Computed values

triclinic K2H4CoTe2O10 [P-1] was studied in HSE12s, where its magnetic moment equals 0.1 μB/atom.
Within PET-OMAD-S (machine-learned potential), AlGaTeSSe [Cc] (1 + 1 superlattice) is found to have a shear modulus (Hill average) of 14.29 GPa, a Young's modulus (Hill average) of 35.59 GPa, a highest zone-centre vibration of the computed cell of 444.8 cm⁻¹, a Poisson's ratio (Hill average) of 0.246, a longitudinal speed of sound in a polycrystal of 3.271 km/s and a transverse speed of sound in a polycrystal of 1.899 km/s.